First-principles data

With r²SCAN+rVV10, we obtain for a film of monoclinic CuAl(10-1) on orthorhombic Sr₂Si(010) a shortest distance across of 2.58 Å and an interface dipole of 1.84 eV.
Calculations on alpha-cesium chloride (Pm-3m) with SCAN yield an elastic constant C33 of 44.0 GPa, an elastic constant C44 of 10.7 GPa and an elastic constant C66 of 10.7 GPa. Experiment gives CsCl (Pm-3m) a C44 of 8 GPa (CsCl structure, single crystal, 298 K, adiabatic, ultrasonic).
With DFT (r2SCAN), we obtain for Co₄Zr₃Hf₃ (Amm2) a plasma frequency of 2.10 eV, a rms Fermi velocity of 1.84 ×10⁵ m/s, a resistivity times mean free path of 22.6 ×10⁻¹⁶ Ω m², a lowest plasma frequency of 1.47 eV, a highest plasma frequency of 2.80 eV and a resistivity times mean free path along best axis of 13.5 ×10⁻¹⁶ Ω m².
With PET-OMat (a learned potential that was trained on PBE), at its own relaxed structure and not DFT's, we obtain for Heusler SnMnRh₂ a formation energy of -0.41 eV/atom.
Calculations on monoclinic aluminium niobate (110) (3.6 Å slab) with DFT (LDA) yield a surface ionization energy of 7.61 eV.
With r²SCAN with HSE06 band edges, we obtain for Er on the Zn site in Zn₂Ge₂AsP₃ (C2) a unpaired electrons outside 4f shells (charge +1) of 0.00, a unpaired electrons outside 4f shells (charge 0) of 1 and a unpaired electrons outside 4f shells (charge -1) of 0.00.
With r²SCAN+rVV10, we obtain for C5H3CoN8NaO2 (C2/c) a field gradient Vzz (Na) of -0.70 ×10²¹ V/m², a field gradient's asymmetry (Na) of 0.59, a quadrupole coupling size (Na) of 1.76 MHz, a highest NQR line (Na) of 0.929 MHz, a field gradient Vzz (Co) of -10.2 ×10²¹ V/m² and a field gradient's asymmetry (Co) of 0.30.
Calculations on a neutral vacant In site (next to 6 Pt) in In₂NiPt₃La₂ (P3m1) (supercell size: 32 atoms) with DFT-PBEsol yield a density of states within about 0.4 eV of the Fermi level of 0.513 states/eV per atom.
Calculations on Zr₁₂Na₃C₈O₈ (R-3m) with DFT-PBEsol yield a formation energy of -1.85 eV/atom.
With DFT-PBEsol, we obtain for GaNa₃P₂O₈ (C2/m) a lowest optical phonon at the zone centre (negative if imaginary) of 74.71 cm⁻¹, a mean electronic relative permittivity of 2.797 and a long-wavelength refractive index (mean over directions) of 1.672.
With r²SCAN+rVV10 with HSE06 band edges, we obtain for rhombohedral BaTiO₃(11-20) on top of tetragonal Ba₂SnO₄(001) a valence offset (film less substrate) of -1.10 eV and a conduction offset (film less substrate) of -1.86 eV.
Calculations on OF₂ (oxygen difluoride) (Aea2) with hybrid DFT (HSE06) yield a calculated least direct gap of 5.64 eV.
With DFT (r2SCAN), we obtain for ZnCa₃Ge₅O₁₄ (P321) a refractive indices for light polarised (across c) of 1.831 and a refractive indices for light polarised (along c) of 1.834.
Calculations on a vacant Zn site in Zn₄TeSe₃ (P-43m) with hybrid DFT (HSE06) (remark: further charges may be stable) yield a zero phonon line (electron capture at charge -1) of 1.29 eV, a relaxation energy (electron capture at charge -1) of 0.24 eV, a mean phonon energy (electron capture at charge -1) of 22 meV, a lower bound on the Huang Rhys factor (electron capture at charge -1) of 10.9, a classical barrier to nonradiative capture (electron capture at charge -1) of 1.14 eV and an emission peak if radiative (electron capture at charge -1) of 1.05 eV.
With PBE0, we obtain for MgTe₂O₅ (Pbcn) a static dielectric constant of 14.0. Experiment gives it a static permittivity of 10.5 (ceramic, at 5.3 GHz).
Calculations on CuIrY₂C (P4/mmm) with DFT (r2SCAN) yield a field gradient Vzz (C) of -3.51 ×10²¹ V/m² and a field gradient's asymmetry (C) of 0.00.
With DFT (r2SCAN), we obtain for delta-ULu₆O₁₂ a mean Bader charge (Lu) of 2.21 e, a mean Bader charge (U) of 2.98 e and a mean Bader charge (O) of -1.35 e.
With r²SCAN shifted to the HSE06 gap, we obtain for CrP₂O₈ (C2/c) a refractive index at long wavelengths of 2.09, an electronic permittivity of 4.36, a refractive index at 589 nm of 2.49, a birefringence at long wavelengths of 0.537, a birefringence at 589 nm of 1.302 and an onset of direct absorption at 1 per μm of 2.01 eV.
With r²SCAN+rVV10, we obtain for CsRbSe₂H₂ (Pm) an electrons per atom (filled shells, Cs 5p) of 6.0, a band centre from the valence band top (filled shells, Cs 5p) of -7.57 eV, an electrons per atom (filled shells, Rb 4p) of 6.0, a band centre from the valence band top (filled shells, Rb 4p) of -10.36 eV, an electrons per atom (filled shells, H 1s) of 0.6 and a band centre from the valence band top (filled shells, H 1s) of -4.00 eV.
Calculations on Al₃In₃Y₂ (Pmmm) with DFT (r2SCAN) (remark: metallic, and in good metals electrons carry most of the heat) yield an electronic thermal conductivity by Wiedemann Franz at 300 K of 57 W/(m K), a bulk over shear modulus of 1.54, a longitudinal sound speed of 4.71 km/s, a transverse sound speed of 2.78 km/s, a mean sound speed of 3.08 km/s, a Debye temperature of 328 K and a minimum lattice thermal conductivity of 0.73 W/(m K).
With r²SCAN and HSE06, we obtain for TaCuBa₂O₆ (Fm-3m) an electronic permittivity of 7.59, an ionic permittivity of 27.0, a refractive index of 2.75, a birefringence of 0.000, a reflectance below the gap of 0.218 and an electronic polarisability of 21.5 Å³ per formula unit.
Calculations on MoTaSi (Fmmm) with DFT-PBEsol yield a lowest optical phonon at the zone centre (negative if imaginary) of 117.6 cm⁻¹, an electron-phonon coupling constant λ of 0.806 and an electrons' mean free path at 300 K of 2.366 nm.
With DD-RSH-CAM, we obtain for a vacant As site in Sr₄As₂O (I4/mmm) (remark: further charges may be stable) a transition level above valence band (+3/+2) of 0.24 eV, a transition level below conduction band (+3/+2) of 1.83 eV, a transition level above valence band (+2/+1) of 1.06 eV, a transition level below conduction band (+2/+1) of 1.01 eV, a transition level above valence band (+1/0) of 2.07 eV and a transition level below conduction band (+1/0) of 0.00 eV.
With DFT (r2SCAN), we obtain for Ta₃AsP₆O₂₄ (R3) an electrons per atom (filled shells, P 3p) of 1.0, a band centre from the valence band top (filled shells, P 3p) of -6.34 eV, an electrons per atom (filled shells, O 2p) of 5.0 and a band centre from the valence band top (filled shells, O 2p) of -4.10 eV.
Calculations on In₅ZrY₄ (P4/mmm) with DFT (r2SCAN) (remark: metallic, and in good metals electrons carry most of the heat) yield a bulk over shear modulus of 2.33, a longitudinal sound speed of 3.99 km/s, a transverse sound speed of 2.09 km/s, a mean sound speed of 2.33 km/s, a Debye temperature of 237 K and a minimum lattice thermal conductivity of 0.53 W/(m K).
With r²SCAN with HSE06 band edges, we obtain for Nb on the Ti site in orthorhombic TiY₂O₅ an emission width at 300 K (hole capture at charge 0) of 0.64 eV.
Calculations on PtPd₁₄Se (Amm2) with DFT (r2SCAN) yield a site moments (Pt) of 0.28 μB.
Calculations on ThGe (Cmcm) with DFT (r2SCAN) yield a density of 9.27 g/cm³, an energy above competing phases of 76 meV/atom, a cohesive energy of 5.74 eV/atom and a states at Fermi level of 0.39 per eV per atom. Measurements on ThGe (NaCl type, Fm-3m) find a density of 9.15 g/cm³ (pycnometry).
With r²SCAN with HSE06 band edges, we obtain for diamond(001) covered by CaSn₃ (remark: this method failed its lab check) an electron barrier of 4.49 eV and a hole barrier of 0.81 eV.
Calculations on Ir₃CoMo₄ (Pmm2) with DFT (r2SCAN) yield a formation energy of -0.20 eV/atom.
Calculations on MoGaBa₂O₆ (I4/mmm) with r²SCAN+U yield a net magnetic moment of 0.00 μB/atom.
Calculations on K₂CuC₂O₆ (Fdd2) with r²SCAN+U yield a net magnetic moment of 0.09 μB/atom.